Calculated properties

hybrid DFT (HSE06) gives the (110) surface of NiAu2Zn [P4mm] (4.0 Å film) (remark: doubtful) a D(E) averaged from about 0.2 eV below to about 0.2 eV above E_F of 0.327 states/eV per atom.